* C10H8F3NO in P-1, triclinic: r2SCAN+rVV10 nitrogen 2p occupation number per atom 3.3, N 2p-band center vs. VBM (occupied states) -5.99 eV, fluorine 2p occupation number per atom 5.1, F 2p-band center vs. VBM (occupied states) -6.65 eV